DFT results

| compound | space group | case | theory | remark | result |
|---|---|---|---|---|---|
| V6FeRu | Cmmm | - | r²SCAN | - | Fermi-level density of states 0.58 per eV per atom |
| Ag4TeS5 | I4/m, tetragonal | - | r²SCAN | - | theoretical band gap with SOC 0.00 eV |
| MgTiRhIn | P4mm, tetragonal | - | r²SCAN | - | volume dependence of the magnetic moment, ∂ln m/∂ln V 5.77; inverse volume compressibility 86.1 GPa |
| ScTlSe2O8 | P-3m1, trigonal | - | MS2 | - | conduction-band effective mass 0.62 m_0 |
| C12H8Br2N2O2Os | Pc, monoclinic | - | r2SCAN+rVV10 | - | conduction-band effective mass 5.90 m_0 |
| CrFe6Ge | P4/mmm, tetragonal | - | r²SCAN | - | ħω_p (intraband, unscreened) 4.31 eV; minimum unscreened plasma energy over polarizations 3.40 eV; lowest plasmon energy 16.32 eV; LSPR quality factor −ε′/ε″ (λ = 633 nm) 0.13; solar absorptivity of the opaque material 38 %; T_lum (film thickness 10 nm) 15 % |
| (10-10) Hf5Sn3 surface | P6_3/mcm, hexagonal | - | r²SCAN | - | E_surf 1.58 J/m2 |
| Y4Pt3Zn | Imm2, orthorhombic | - | r²SCAN | - | Fermi-level density of states 0.65 per eV per atom |
| MnCu5Zn8 | C2, monoclinic | - | r²SCAN | - | Fermi-level density of states 0.24 per eV per atom |
| C6H4O2NI | P2_1, monoclinic | - | r2SCAN+rVV10 | - | average Bader volume of C 10.8 Å^3; average Bader volume of H 6.0 Å^3; average Bader volume of O 15.4 Å^3; average Bader volume of N 6.6 Å^3; average Bader volume of I 45.8 Å^3 |
| KZn2(BO3)Cl2 | R32 | Al on Zn's site | r2SCAN with HSE06 band edges | further charges may be stable | photoluminescence linewidth at 300 K for recombination of a valence-band hole with the defect in charge state 0 0.82 eV |
| GaAs1−xSbx (x = 0.8125)–AlP1−xSbx (x = 0.4375) heterointerface (substrate: InP(001)) | - | - | HSE06 + spin-orbit coupling | - | valence band offset of the first layer with respect to the second layer 0.865 eV; theoretical band gap of the first layer 0.630 eV; theoretical band gap of the second layer 1.300 eV |
| C12H18Dy2N2NiO20 | P-1, triclinic | - | r2SCAN+U+rVV10 | - | total magnetization excluding 4f moments 2 μB per formula unit; μ₀M (excl. 4f moments) 0.041 T |
| Cs2TlCuSnTe4 | P212121 | temperature: 300 | Boltzmann equation in r2SCAN | - | mean relative phonon linewidth at 300 K (BTE, r2SCAN) 9.78 % |
| vimsite (calcium metaborate dihydrate) | - | - | r²SCAN | - | ΔE(VB1–VB2) 0.00 eV |
| Cr3Pt | Pm-3n, cubic | calculated at 600 K | r²SCAN | metallic, and in good metals electrons carry most of the heat; the lattice part leaves out scattering by electrons, so may be too high | lattice thermal conductivity (kL) 6.0 W/(m·K); κ_lat without phonon-isotope scattering 6.1 W/(m·K); lattice thermal conductivity at a grain size of 100 nm 4.5 W/(m·K); lattice component of thermal diffusivity 2.1 mm²/s; constant-volume heat capacity 2.92 MJ/(m³ K); specific-heat-weighted anharmonic phonon linewidth in percent of frequency 1.0 |
| Li6Cd5SnSb4 | I-4, tetragonal | - | r2SCAN+rVV10 with the gap of HSE06, with independent particles | - | film extinction coefficient at 365 nm 2.46; film RI at 365 nm 3.96 |
| Sc3RhPdGa3Ge | P-6 | - | r²SCAN | - | L* (CIELAB colour) 77; CIELAB a* 2; b* value 3; C*ab 3 |
| amorphous Al2SiO5 | - | chlorine substituting for oxygen (Cl_O), site-averaged, EF at the VBM, chemical potentials referenced to molecular Cl2 and O2 | HSE06 | this method failed its lab check; a learned potential made the glass; HSE06 spreads holes too much in silica | formation energy in charge state +1 0.71 eV |
| skutterudite Sn3Ir2Se3 | - | - | r²SCAN | - | bulk modulus K 104 GPa |
| PtAl(111) [P2_13]/Al4C3(0001) [R-3m] | - | - | r2SCAN+rVV10 | - | d_min (film–substrate) 2.08 Å; interfacial dipole 1.02 eV |
| LiBH4 (lithium borohydride) | P-42_1m, tetragonal | - | r²SCAN | - | net magnetic moment μ 0.00 Bohr magnetons per atom |
| CoAlGe | P4/nmm | -1% biaxial strain in the (110) plane | r²SCAN | - | N(E) within ~0.2 eV of EF 0.326 states/eV per atom; spin polarisation in the vicinity of the Fermi level 19.92 %; maximum local spin moment 0.660 μB; strain energy 2.686 meV atom⁻¹; mean biaxial stress (tension positive) -3.091 GPa |
| AgGaSiSe4 | I-4, tetragonal | vanadium substituting for gallium | r2SCAN+rVV10 with HSE06 band edges | - | E_ZPL (hole capture, initial charge -1) 1.78 eV; E_rel (h⁺ capture at q = -1) 0.36 eV; mean energy of the phonons coupled to hole capture by a centre of charge -1 23 meV; lower limit of the Huang-Rhys parameter for hole capture at q = -1 16.0; classical hole capture barrier (q = -1) 1.38 eV; PL peak position for radiative hole capture by the -1 charge state 1.41 eV |